First-principles data

1. Cs2MgU3O12 (R-3m): r2SCAN total spin mag. moment incl. SO coupling 0.00 μB per formula unit
2. AuScS2 (R-3m): r²SCAN+rVV10 heat of formation -1.37 eV atom⁻¹
3. Bi2Sb2STe5 (Cm), sheet, 1 layer: LDA cleavage energy 0.27 J/m2
4. NbSi4W (C2/m, No. 12): r2SCAN single-crystal elastic constant C11 494 GPa, single-crystal elastic constant C12 109 GPa, single-crystal elastic constant C13 74.9 GPa, single-crystal elastic constant C22 326 GPa, single-crystal elastic constant C23 146 GPa, single-crystal elastic constant C33 374 GPa
5. lead sulfide (PbS) (P63/mmc, No. 194): HSE06 calculated minimum direct energy gap 0.28 eV, calculated band-gap energy (incl. SOC) 0.00 eV [lab value: PbS (cubic, Fm-3m): band gap 0.41 eV (298 K); PbS (rocksalt, Fm-3m): smallest direct gap 0.41 eV (300 K, direct)]
6. Al3AuLa2Zn4 (P-4m2, No. 115): PBEsol electronic DOS in a window of about ±0.4 eV centered on the Fermi energy 0.483 states/eV per atom
7. C4Te6 (P21/c, No. 14): mBEEF median photon energy of the optical transitions 2.626 eV
8. GdCoOsSi2 (I-4m2), 155Gd Mössbauer spectrum: r2SCAN δ(Gd) relative to the SmPd3 source 0.49 mm/s, Gd quadrupole coupling constant -5.59 mm/s, V_zz(Gd) -12.7 ×10²¹ V/m², Gd-site field-gradient asymmetry parameter 0.00